Simulation summary

a-Co63B19Fe13Cr5
functional: r²SCAN
remark: a learned potential made the glass
phonon entropy at 300 K: 3.05 k_B per atom
zero point energy E_ZP: 48.0 meV per atom

amorphous Si87Ca13 oxynitride with 66% N
functional: r²SCAN+rVV10
remark: a learned potential made the glass
phonon entropy at 300 K: 1.46 k_B per atom
zero point energy E_ZP: 105 meV per atom

non-crystalline Ge44As8Se24Te24
functional: r²SCAN+rVV10
remark: a learned potential made the glass
phonon entropy at 300 K: 5.05 k_B per atom
zero point energy E_ZP: 24.6 meV per atom

a-Ni65Ta30B5
functional: r²SCAN
remark: a learned potential made the glass; some cells are partly ordered
phonon entropy at 300 K: 3.85 k_B per atom
zero point energy E_ZP: 35.4 meV per atom

non-crystalline 38.1Ta2O5-28.4SiO2-11.2Al2O3-22.4TiO2 (mol%)
functional: r²SCAN+rVV10
remark: a learned potential made the glass
phonon entropy at 300 K: 2.16 k_B per atom
zero point energy E_ZP: 80.7 meV per atom

non-crystalline 21.9In2O3-43.8ZnO-20.3Ga2O3-14.1Al2O3 (mol%)
functional: r²SCAN+rVV10
remark: a learned potential made the glass
phonon entropy at 300 K: 2.44 k_B per atom
zero point energy E_ZP: 68.1 meV per atom

non-crystalline 80SnO2-14ZrO2-6GeO2 (mol%)
functional: r²SCAN+rVV10
remark: a learned potential made the glass
phonon entropy at 300 K: 2.32 k_B per atom
zero point energy E_ZP: 69.6 meV per atom

amorphous Si81B19 oxide
functional: r²SCAN+rVV10
remark: a learned potential made the glass; the cells have voids
phonon entropy at 300 K: 1.67 k_B per atom
zero point energy E_ZP: 109 meV per atom

an amorphous solid of 65.0% TeO2, 15.0% Li2O, 20.0% ZnO by moles
functional: r²SCAN+rVV10
remark: a learned potential made the glass
phonon entropy at 300 K: 2.83 k_B per atom
zero point energy E_ZP: 62.5 meV per atom

amorphous Si73Ca16Al11 oxide
functional: r²SCAN+rVV10
remark: a learned potential made the glass
phonon entropy at 300 K: 1.82 k_B per atom
zero point energy E_ZP: 97.7 meV per atom

non-crystalline 63.4SnO2-24.2Ga2O3-12.4ZnO (mol%)
functional: r²SCAN+rVV10
remark: a learned potential made the glass
phonon entropy at 300 K: 2.35 k_B per atom
zero point energy E_ZP: 69.1 meV per atom

non-crystalline Al0.8Mg0.2O1.219N0.121
functional: r²SCAN+rVV10
remark: a learned potential made the glass
phonon entropy at 300 K: 1.65 k_B per atom
zero point energy E_ZP: 88.6 meV per atom

non-crystalline 29.9In2O3-27.6Ga2O3-42.5SnO2 (mol%)
functional: r²SCAN+rVV10
remark: a learned potential made the glass
phonon entropy at 300 K: 2.47 k_B per atom
zero point energy E_ZP: 66.5 meV per atom

non-crystalline Si5Se63Te32
functional: r²SCAN+rVV10
remark: a learned potential made the glass
phonon entropy at 300 K: 5.51 k_B per atom
zero point energy E_ZP: 23.2 meV per atom

non-crystalline Ge26Sb13As5Se56
functional: r²SCAN+rVV10
remark: a learned potential made the glass
phonon entropy at 300 K: 4.98 k_B per atom
zero point energy E_ZP: 25.9 meV per atom

non-crystalline 66.7SiO2-19.3K2O-14P2O5 (mol%)
functional: r²SCAN+rVV10
remark: a learned potential made the glass
phonon entropy at 300 K: 2.20 k_B per atom
zero point energy E_ZP: 93.6 meV per atom